First-principles data

Within DFT (r2SCAN), ordered GaP₀.₂As₀.₈ (Imm2) is found to have a volume of the conventional unit cell (20 atoms) of 444.3 Å³ and a volume per atom of 22.22 Å³. CdMg₆O₇ (Immm) was studied in DFT (r2SCAN), where its cell volume V (28 atoms) equals 277.1 Å³. ordered In₀.₅Al₀.₅As (P3m1) was studied in MACE-MPA-0 (machine-learned potential), where its unit-cell volume (4 atoms) equals 105.5 Å³. Within DFT (r2SCAN), scandium selenite (P6₃/m) is found to have a unit cell volume of 445.5 Å³, a number of atoms in the cell of 28 and a volume per atom of 15.91 Å³. Within DFT (PBEsol), ferberite (iron tungstate) (P2/c) is found to have a volume of the conventional unit cell of 129.0 Å³ and a number of atoms in the cell of 12. Within DFT (r2SCAN), OsSbV₁₄ (Pm-3m) is found to have a volume of the unit cell (Z = 1) of 219.8 Å³. Within r²SCAN+rVV10, ZrVP (Pnma) is found to have a conventional cell volume of 182.2 Å³, a number of atoms in the cell of 12 and a volume per atom of 15.18 Å³. CuO₈TmW₂ (P2/c) was studied in hybrid DFT (HSE06), where its conventional cell volume (Z = 2) equals 292.3 Å³. Within PET-OMAD-S (machine-learned potential), MgRu₄Zr (F-43m) is found to have a unit-cell volume of 377.4 Å³, a number of atoms in the cell of 24 and a volume per atom of 15.72 Å³. Ba₃MoSe₅ (P-62m) was studied in DFT (r2SCAN), where its cell volume equals 507.4 Å³, its number of atoms in the cell equals 18 and its volume per atom equals 28.19 Å³. La2Cu6Al (P-3m1) was studied in DFT (r2SCAN), where its conventional cell volume equals 156.6 Å³, its number of atoms in the cell equals 9 and its volume per atom equals 17.40 Å³. O₆Sc₂SrZr (R32) was studied in DFT (PBE), where its unit-cell volume (hexagonal axes, 30 atoms) equals 391.4 Å³. Within DFT (r2SCAN), RuTi₂W (P4/mmm) is found to have a cell volume (4 atoms) of 60.52 Å³. Pt₂Ta₃ (I4/mmm) was studied in EAM (force field) (remark: doubtful: it relaxed to a cell whose proportions differ from the given one's by over 8%), where its cell volume equals 173.5 Å³, its number of atoms in the cell equals 10 and its volume per atom equals 17.35 Å³. RuNiSi4 (P4/mmm) was studied in DFT (PBEsol), where its unit cell volume equals 83.22 Å³, its number of atoms in the cell equals 6 and its volume per atom equals 13.87 Å³. Within DFT (LDA), Cs₅F₂H₄Na (Cmmm) is found to have a unit cell volume of 603.8 Å³ and a number of formula units Z of 2.